{"formula": "Rb2AuLiSe2", "sg": "C2/m", "xc": "r²SCAN", "mean bond length between the Li site and its 2 nearest neighbours [Å]": 2.400}